Compound; Symmetry; Theory; Real part of the relative permittivity at 633 nm; Absorptive part ε2 of the complex permittivity for 633 nm light
Al11CuLa; No. 12; DFT (r2SCAN); -33; 29